* MgPd<sub>2</sub>Y<sub>2</sub> [P4/mbm, #127]: linear response in r²SCAN r2SCAN electron-phonon coupling constant λ including any spin-orbit correction 0.47